Q: What does DFT-r2SCAN give for FeB-type YPt (Pnma)?
A: The unit cell volume is 176.5 Å³ and the number of atoms in the cell is 8.

Task: estimate the DFT-PBEsol result for MgSn2O3 (P3m1).
Answer: unit-cell volume (6 atoms) 93.53 Å³

Q: What does MACE-MPA-0 (machine-learned potential) give for IrNiSi2 (Pmn2_1)?
A: The unit cell volume (8 atoms) is 107.6 Å³.

Q: What does DFT-PBEsol give for Sr2InO3Cl (P4/nmm)?
A: The cell volume V (14 atoms) is 240.0 Å³.

Task: estimate the r2SCAN+rVV10 result for Ca4PbO5 (P2_1/m).
Answer: unit cell volume 292.4 Å³, number of atoms in the cell 20 and volume per atom 14.62 Å³

Task: estimate the DFT-r2SCAN result for Mn2CoGe (Imm2).
Answer: unit cell volume (8 atoms) 104.8 Å³ and volume per atom 13.10 Å³

Q: What does PET-MAD-S 1.6 (machine-learned potential) give for Pb3CdSe4 (R-3m)?
A: The unit cell volume (hexagonal axes, 24 atoms) is 666.8 Å³.

Task: estimate the DFT-r2SCAN result for ZnAl2SiN4 (I-42m).
Answer: conventional cell volume 165.1 Å³ and number of atoms in the cell 16